composition & method & unit cell volume \\
\hline
ReBe2 (C14, P63/mmc, 12 atoms per cell) & experiment & 116.9 Å³, or 9.74 Å³ per atom \\